* Ir2AlInO8 (space group P-1): mBEEF unit cell volume 129.1 Å³, number of formula units Z 1, volume per atom 10.76 Å³
* orthorhombic ordered Mg$_{0.25}$Cd$_{0.25}$Zn$_{0.25}$Hg$_{0.25}$Te (space group Pmm2): r2SCAN unit cell volume 264.6 Å³, number of atoms in the cell 8
* Np2Tc3Si4 (space group P21/c): r2SCAN unit cell volume (Z = 2) 302.9 Å³, volume per atom 16.83 Å³
* trigonal TaNi$_3$Ga$_2$ intermetallic (space group P$\bar{3}$m1): r2SCAN unit cell volume 76.44 Å³, number of atoms in the cell 6
* orthorhombic rubidium lead oxide Rb$_2$PbO$_3$ (space group Cmc2$_1$): r2SCAN+rVV10 unit cell volume 479.0 Å³, number of atoms in the cell 24, volume per atom 19.96 Å³
* K2Mg2PAs (space group P4mm): PET-MAD-S 1.6 (machine-learned potential) unit cell volume 155.1 Å³, number of formula units Z 1, volume per atom 25.86 Å³
* trigonal ordered Sr$_{0.25}$Ca$_{0.75}$Cu (space group P3m1): MS-PBEl unit cell volume (8 atoms) 226.5 Å³, volume per atom 28.31 Å³
* hexagonal tungsten hafnium sulfide W$_3$HfS$_8$ (space group P$\bar{6}$m2): PBE+D3(BJ) unit cell volume (12 atoms) 219.3 Å³